Calculated properties

When the VMo₂CrN₄ (112̄0) surface (P3m1, no. 156) (film thickness 4.2 Å) is calculated with PBEsol+DMFT, the linear specific heat coefficient γ is 15.528 mJ/(mol K²). When LaPdPb₂Si (I4mm, no. 107) is calculated with PBEsol+DMFT, the linear specific heat coefficient γ is 3.675 mJ/(mol K²). We ran PBEsol+DMFT on NbMo₂O₆ (P4₂/mnm, no. 136) ((100)-plane biaxial strain: -1.5%) and found that its linear specific heat coefficient γ is 9.801 mJ/(mol K²). We ran PBEsol+DMFT on VSn (P6/mmm, no. 191) and found that its linear specific heat coefficient γ is 7.376 mJ/(mol K²). We ran PBEsol+DMFT on ordered NbGa₀.₅Al₁.₅ (R3̄m, no. 166) and found that its linear specific heat coefficient γ is 4.359 mJ/(mol K²). We ran PBEsol+DMFT on LaRhPtSi₂ (P4/nmm, no. 129) and found that its linear specific heat coefficient γ is 4.875 mJ/(mol K²). We ran PBEsol+DMFT on CoNiV₂Sb₄ (P3̄m1, no. 164) ((0001)-plane biaxial strain: +0.75%) and found that its linear specific heat coefficient γ is 25.320 mJ/(mol K²). When Nb₃CN₂ (Amm2, no. 38) is calculated with PBEsol+DMFT, the linear specific heat coefficient γ is 3.438 mJ/(mol K²). We ran PBEsol+DMFT on Ir₂Ni (Immm, no. 71) and found that its linear specific heat coefficient γ is 8.277 mJ/(mol K²). We ran PBEsol+DMFT on Fe2CoMn3 (P2/m) (-1.5% biaxial strain in the (010) plane) and found that its linear specific heat coefficient γ is 37.416 mJ/(mol K²). When Lu₂IrCo (P4/mmm, no. 123) is calculated with PBEsol+DMFT, the linear specific heat coefficient γ is 10.648 mJ/(mol K²). When YCo₂SiAs (I4mm, no. 107) (same cell size and shape as YCo₂SiP) is calculated with PBEsol+DMFT, the linear specific heat coefficient γ is 14.010 mJ/(mol K²). When Ru3Ga2Al (Cmmm) is calculated with PBEsol+DMFT, the linear specific heat coefficient γ is 14.832 mJ/(mol K²). We ran PBEsol+DMFT on SrCo₂SiGe (I4mm, no. 107) and found that its linear specific heat coefficient γ is 5.565 mJ/(mol K²). When L12 Co₃Pt is calculated with PBEsol+DMFT, the linear specific heat coefficient γ is 80.76 mJ/(mol K²). When MnMoPtNi (Pmmm, no. 47) is calculated with PBEsol+DMFT, the linear specific heat coefficient γ is 30.388 mJ/(mol K²).